{"compound": "monoclinic Pb2ZrTiO6", "space_group": "Cm", "system": "conduction electrons", "method": "HSE06+SOC", "largest ratio of power factor to scattering time at 300 K [×10¹⁰ W/(m K² s)]": 8.4, "largest ratio of power factor to scattering time at 600 K [×10¹⁰ W/(m K² s)]": 25, "largest ratio of power factor to scattering time at 900 K [×10¹⁰ W/(m K² s)]": 40}
{"compound": "tetragonal La2Ag2O2TeSe", "space_group": "P4mm", "system": "conduction electrons", "method": "r2SCAN+SOC", "largest ratio of power factor to scattering time at 300 K [×10¹⁰ W/(m K² s)]": 2.1, "largest ratio of power factor to scattering time at 600 K [×10¹⁰ W/(m K² s)]": 6.4, "largest ratio of power factor to scattering time at 900 K [×10¹⁰ W/(m K² s)]": 11}
{"compound": "cubic In3AlSb4", "space_group": "P-43m", "system": "hole carriers", "method": "r2SCAN+SOC", "remark": "The undoped crystal's own electrons and holes change the coefficient by 10 μV/K or more up to 10¹⁸ per cm³ at 600 K and up to 10¹⁹ at 900 K, and the second set's often at heavier doping and lower temperature too. Those values, of which some even have their sign reversed, hang on the gap, and on giving electrons and holes the same relaxation time. r2SCAN usually makes a gap too narrow. HSE06 gives these bands a gap of 0.60 eV", "largest ratio of power factor to scattering time at 300 K [×10¹⁰ W/(m K² s)]": 4.8, "largest ratio of power factor to scattering time at 600 K [×10¹⁰ W/(m K² s)]": 17, "largest ratio of power factor to scattering time at 900 K [×10¹⁰ W/(m K² s)]": 37}
{"compound": "monoclinic Ca2GaGeN", "space_group": "P2_1/m", "system": "conduction electrons", "method": "HSE06+SOC", "largest ratio of power factor to scattering time at 300 K [×10¹⁰ W/(m K² s)]": 13, "largest ratio of power factor to scattering time at 600 K [×10¹⁰ W/(m K² s)]": 30, "largest ratio of power factor to scattering time at 900 K [×10¹⁰ W/(m K² s)]": 45}
{"compound": "orthorhombic SiAs2", "space_group": "Pbam", "system": "conduction electrons", "method": "HSE06+SOC", "largest ratio of power factor to scattering time at 300 K [×10¹⁰ W/(m K² s)]": 15, "largest ratio of power factor to scattering time at 600 K [×10¹⁰ W/(m K² s)]": 44, "largest ratio of power factor to scattering time at 900 K [×10¹⁰ W/(m K² s)]": 73}
{"compound": "alpha-Zn3V2O8", "system": "hole carriers", "method": "HSE06+SOC", "max. power factor/τ (Seebeck magnitude ≥ 100 μV/K, T = 300 K) [×10¹⁰ W/(m K² s)]": 8.1}
{"compound": "montroydite (HgO)", "space_group": "Pnma", "system": "electrons", "method": "HSE06+SOC", "largest ratio of power factor to scattering time at 300 K [×10¹⁰ W/(m K² s)]": 9.3, "largest ratio of power factor to scattering time at 600 K [×10¹⁰ W/(m K² s)]": 22, "largest ratio of power factor to scattering time at 900 K [×10¹⁰ W/(m K² s)]": 36}
{"compound": "monoclinic SrNb2O6", "space_group": "C2/m", "system": "hole carriers", "method": "r2SCAN+SOC", "largest ratio of power factor to scattering time at 300 K [×10¹⁰ W/(m K² s)]": 23, "largest ratio of power factor to scattering time at 600 K [×10¹⁰ W/(m K² s)]": 34, "largest ratio of power factor to scattering time at 900 K [×10¹⁰ W/(m K² s)]": 37}
{"compound": "DyNiBi", "space_group": "F-43m", "system": "electrons", "method": "HSE06", "largest ratio of power factor to scattering time at 300 K [×10¹⁰ W/(m K² s)]": 21, "largest ratio of power factor to scattering time at 600 K [×10¹⁰ W/(m K² s)]": 51, "largest ratio of power factor to scattering time at 900 K [×10¹⁰ W/(m K² s)]": 86}
{"compound": "Rb2Se2", "space_group": "P-62m", "system": "electrons", "method": "r2SCAN+SOC", "remark": "The undoped crystal's own electrons and holes change the coefficient by 10 μV/K or more up to 10¹⁸ per cm³ at 900 K, and the second set's often at heavier doping and lower temperature too. Those values hang on the gap, and on giving electrons and holes the same relaxation time. r2SCAN usually makes a gap too narrow. HSE06 gives these bands a gap of 1.74 eV", "max. power factor/τ (Seebeck magnitude ≥ 100 μV/K, T = 300 K) [×10¹⁰ W/(m K² s)]": 11}
{"compound": "orthorhombic TaVO5", "space_group": "Pnma", "system": "hole carriers", "method": "HSE06+SOC", "largest ratio of power factor to scattering time at 300 K [×10¹⁰ W/(m K² s)]": 13, "largest ratio of power factor to scattering time at 600 K [×10¹⁰ W/(m K² s)]": 20, "largest ratio of power factor to scattering time at 900 K [×10¹⁰ W/(m K² s)]": 24}
{"compound": "NaCl-type BaTe", "system": "hole carriers", "method": "HSE06+SOC", "largest ratio of power factor to scattering time at 300 K [×10¹⁰ W/(m K² s)]": 6.4, "largest ratio of power factor to scattering time at 600 K [×10¹⁰ W/(m K² s)]": 25, "largest ratio of power factor to scattering time at 900 K [×10¹⁰ W/(m K² s)]": 48}
{"compound": "monoclinic Hf2ZrNiPd3As4", "space_group": "Pm", "system": "hole carriers", "method": "HSE06+SOC", "largest ratio of power factor to scattering time at 300 K [×10¹⁰ W/(m K² s)]": 1.7, "largest ratio of power factor to scattering time at 600 K [×10¹⁰ W/(m K² s)]": 3.1, "largest ratio of power factor to scattering time at 900 K [×10¹⁰ W/(m K² s)]": 3.6}
{"compound": "tetragonal Mg15ZnO16", "space_group": "P4/mmm", "system": "conduction electrons", "method": "r2SCAN+SOC", "largest ratio of power factor to scattering time at 300 K [×10¹⁰ W/(m K² s)]": 2.5, "largest ratio of power factor to scattering time at 600 K [×10¹⁰ W/(m K² s)]": 7.0, "largest ratio of power factor to scattering time at 900 K [×10¹⁰ W/(m K² s)]": 12}
{"compound": "triclinic C4H6AgN3O3S", "space_group": "P-1", "system": "conduction electrons", "method": "r2SCAN+SOC", "largest ratio of power factor to scattering time at 300 K [×10¹⁰ W/(m K² s)]": 7.1, "largest ratio of power factor to scattering time at 600 K [×10¹⁰ W/(m K² s)]": 13, "largest ratio of power factor to scattering time at 900 K [×10¹⁰ W/(m K² s)]": 15}
{"compound": "monoclinic CaAg2MgF6", "space_group": "P2_1/c", "system": "hole carriers", "method": "r2SCAN+SOC", "remark": "The holes are so heavy that they may hop rather than move in bands, which the calculation assumes", "largest ratio of power factor to scattering time at 300 K [×10¹⁰ W/(m K² s)]": 3.6, "largest ratio of power factor to scattering time at 600 K [×10¹⁰ W/(m K² s)]": 3.1, "largest ratio of power factor to scattering time at 900 K [×10¹⁰ W/(m K² s)]": 3.0}